First-principles data

Formula, Space group, Case, experimental value, Method, Remark, Result
Hf3GeO8, I-42m, -, -, r²SCAN, -, RMS displacement per Cartesian direction of O atoms at 0 K 5.3 pm; RMS displacement per Cartesian direction of O atoms at 300 K 7.8 pm; RMS displacement per Cartesian direction of Ge atoms at 0 K 3.3 pm; RMS displacement per Cartesian direction of Ge atoms at 300 K 6.0 pm; RMS displacement per Cartesian direction of Hf atoms at 0 K 2.8 pm; RMS displacement per Cartesian direction of Hf atoms at 300 K 6.2 pm
ScCoCuSi2, I-4m2, -, -, r²SCAN, -, shear modulus 81.0 GPa; E 204 GPa; Poisson's ratio 0.26; crystallographic density D_x 5.27 g/cc; bulk modulus under hydrostatic loading 139 GPa; elastic anisotropy index Aᵁ 0.10
niobium molybdenum nitride (NbMoN), P4/nmm, -, -, HSE, -, computed VBM–CBM gap 0.0 eV
intermetallic Pd4InSn12, Im-3, -, -, r²SCAN, -, R(450 nm) 70 %; R(550 nm) 71 %; R(633 nm) 71 %; R(650 nm) 71 %
gamma1-Cr5Al8, -, -, -, r²SCAN, -, magnetization M 0.0 μ_B/atom
zinc vanadium oxide (Zn4V2O9), P21, point defect W_{V}, -, "r2SCAN, against HSE06's band edges", -, "donor depth below E_c 0.93 eV; trap depth of the deepest defect level, relative to the nearest band edge 0.93 eV"
lanthanum platinum oxide (La2Pt2O5), P42/m, at a temperature of 300 K, -, r²SCAN, -, median heat-carrier MFP 52 nm; median group velocity of heat-carrying phonons 2.4 km/s; median lifetime of heat-carrying phonons 22 ps
ZrTiN2, P4/mmm, -, -, r²SCAN, -, imaginary part of the interband dielectric function at 3 eV 2.0; imaginary part of the interband dielectric function at 5 eV 6.5
K5Mo4O14F, C2/c, -, -, r²SCAN, -, energy above the convex hull 2 meV atom⁻¹; crystal binding energy relative to isolated atoms 5.12 eV/atom; crystallographic density D_x 3.43 g/cc
double perovskite LiSm2OsO6, -, -, -, r²SCAN, 4f levels left out, computed VBM–CBM gap 1.2 eV
CaB2O4, P6/mcc, -, CaB2O4 (Pbcn): formation enthalpy -2022.1 kJ/mol (298 K), r²SCAN, -, formation energy -2.7 eV/atom
MnNi3Zn4, Immm, -, -, r²SCAN, -, stiffness coefficient c44 70.1 GPa; stiffness coefficient c55 95.2 GPa; stiffness coefficient c66 110 GPa
ZnGeF4, P-1, -, -, r2SCAN with spin–orbit coupling, -, hole-band spin splitting 0.00 meV; VB spin-splitting coefficient α 0.00 eV Å; conduction-band spin splitting 0.00 meV; spin-splitting coefficient α_CB 0.00 eV Å
Ru(11-20) surface, R-3m, 4.0 Å thick film, -, EAM (force field), -, γ_surf 3.0 J/m2
intermetallic AgGa14Al, P4/mmm, -, -, r²SCAN, -, intraband plasma frequency 8.99 eV; rms Fermi velocity ⟨v_F²⟩^(1/2) 12.6 ×10⁵ m/s; ρ_0 × λ 8.21 ×10⁻¹⁶ Ω m²; minimum plasma frequency 8.98 eV; maximum plasma energy ħω_p 9.00 eV; ρλ product along the best axis 8.14 ×10⁻¹⁶ Ω m²
Sr3Lu2O5Te, P4/mmm, -, -, GGA-PBEsol, -, elastic stiffness coefficient c33 103.9 GPa; elastic stiffness coefficient c44 28.09 GPa; Poisson's ratio (Voigt–Reuss–Hill average) 0.311; polycrystalline longitudinal sound velocity 4.417 km/s; S-wave velocity of the polycrystalline material 2.312 km/s; Debye temperature (elastic) 291.1 K
Ba3RhZn3, C2/m, -, -, r²SCAN, -, computed VBM–CBM gap 0.0 eV
thallium neodymium selenide (TlNdSe2), R-3m, at a temperature of 300 K, -, r2SCAN+rVV10, -, a-axis lattice thermal conductivity of a single 100 nm grain 1.4 W/m·K; b-axis κ_ph within one 100 nm crystallite 1.4 W/m·K; grain-interior phonon thermal conductivity parallel to c at 100 nm grain size 0.76 W/m·K
nickel boride (Ni3B), R-3c, constrained to the Ni3C lattice, -, GGA-PBEsol, -, DOS near E_F (about ±0.2 eV) 0.452 states/eV per atom
ordered Mg0.4Cd0.4Hg0.2Te, R3m, "under biaxial strain of -3.6% in the (0001) plane, other dimensions fixed", -, HSEsol+SOC, -, computed VBM–CBM gap 1.2 eV
calcium yttrium copper sulfide (CaYCuS3), Cmcm, -, -, r2SCAN with spin–orbit coupling, -, undoped electrical conductivity over relaxation time at 900 K 0.00063 ×10¹⁸ per Ω m s
ordered Ge2ZnO2Br1.5Cl0.5, P1, at a pressure of 8 GPa, -, evGW0@r2SCAN, -, computed E_g^dir 3.169 eV
iron germanide (Fe3Ge), I4/mmm, -, -, r²SCAN, -, volume-normalized absorption cross section of a small nanosphere in water (400–700 nm) 16 μm²/μm³; volume-normalized absorption cross section of a small nanosphere in water (700–1350 nm) 5.9 μm²/μm³
copper niobium oxide (CuNbO3), P21/c, -, -, r2SCAN with spin–orbit coupling, "The undoped crystal's own electrons and holes change the coefficient by 10 μV/K or more up to 10¹⁸ per cm³ at 600 K and up to 10²⁰ at 900 K, and the second set's often at heavier doping and lower temperature too. Those values, of which some even have their sign reversed, hang on the gap, and on giving electrons and holes the same relaxation time. r2SCAN usually makes a gap too narrow. HSE06 gives these bands a gap of 1.80 eV", undoped Seebeck coefficient along the best-conducting direction at 600 K -375 uV/K; undoped Seebeck coefficient along the best-conducting direction at 900 K -490 uV/K; intrinsic thermopower along the second most conductive direction at 600 K -623 uV/K; intrinsic thermopower along the second most conductive direction at 900 K -345 uV/K; Seebeck coefficient S of the undoped material at 600 K along the principal axis of lowest conductivity -508 uV/K; Seebeck coefficient S of the undoped material at 900 K along the principal axis of lowest conductivity -468 uV/K